DFT results

Compound	Space group	Functional	net magnetization [T]
CoAgAsO₄	I4̄	r2SCAN+U	0.33